Calculated properties

ScZrPd6 (space group Fm-3m); r2SCAN, harmonic; ratio of the lowest phonon gap's upper edge to its lower (1 if there is no gap) by r2SCAN: 1; zero-point energy by r2SCAN: 27.3 meV per atom; vibrational entropy at 298 K by r2SCAN: 281.6 J/(mol K)
rock-salt TiC (space group #225), element: Ti; r2SCAN, harmonic; ratio of the lowest phonon gap's upper edge to its lower (1 if there is no gap) by r2SCAN: 1.1; zero-point energy by r2SCAN: 83.7 meV per atom; vibrational entropy at 298 K by r2SCAN: 24.6 J/(mol K); mean frequency of Ti's vibrations by r2SCAN: 309 cm⁻¹; mean force constant of Ti by r2SCAN: 290 N/m; root-mean-square displacement of Ti along one axis at 0 K by r2SCAN: 0.0352 Å [experiment: standard entropy 5.79 cal/(mol K) (S(298.15 K) - S(0 K))]
hexagonal Ni2Ge (space group #189); r2SCAN, harmonic; ratio of the lowest phonon gap's upper edge to its lower (1 if there is no gap) by r2SCAN: 1; zero-point energy by r2SCAN: 34.1 meV per atom; vibrational entropy at 298 K by r2SCAN: 93.0 J/(mol K)
tetragonal Ti3Zn2O8 (space group #81); r2SCAN, harmonic; ratio of the lowest phonon gap's upper edge to its lower (1 if there is no gap) by r2SCAN: 1.22; zero-point energy by r2SCAN: 70.5 meV per atom; vibrational entropy at 298 K by r2SCAN: 266 J/(mol K)